Formula & Space group & Case & Theory & Lattice thermal conductivity in r2SCAN with dispersion forces at 300 K in the best direction [W/(m K)] & Mean lattice thermal conductivity with one isotope of each element at 300 K by the Boltzmann equation in r2SCAN [W/(m K)] & Share of the heat-carrying phonons' scattering that is by four-phonon collisions at 300 K by the Boltzmann equation in r2SCAN [%] & Free path beyond which half of the heat is carried at 300 K by the Boltzmann equation in r2SCAN [nm] & Lattice thermal conductivity along a at 300 K by the Boltzmann equation in r2SCAN [W/(m K)] & Lattice thermal conductivity along b at 300 K by the Boltzmann equation in r2SCAN [W/(m K)] \\
\hline
WSi2As2P2 & R3m & temperature: 300 & r²SCAN+rVV10 & 112.3 & 79.95 & 13.0 & 269.3 & 112.31 & 112.31 \\